Ga4TeSe2S [P2/m] by PBE+D3(BJ) -> conventional cell volume 404.0 Å³, number of formula units Z 2
Zn2SSe [P3m1] by PBEsol -> cell volume V 83.06 Å³, number of atoms in the cell 4, volume per atom 20.76 Å³